DFT results

Calculations on ZnGa2GeAsP3 (Cm) with DD-RSH-CAM with spin-orbit coupling yield an offset of the lowest direct gap above the band gap calculated with DD-RSH-CAM of 0.08 eV.

With DD-RSH-CAM with spin-orbit coupling, we obtain for monoclinic Ag2Al2TeSe3 (C2) an offset of the lowest direct gap above the band gap calculated with DD-RSH-CAM of 0.00 eV.